Calculated properties

Crystal; Symmetry; Case; Method; Remark; Result
intermetallic PtCu2; I4_1/amd, No. 141; -; r2SCAN; -; "ε2^inter(3 eV) 11; ε2^inter(5 eV) 5.1"
La2AgP2O; C2/m, No. 12; self-trapped hole (STH); r2SCAN; no self-trapped carrier was found; polaron binding energy 0.00 eV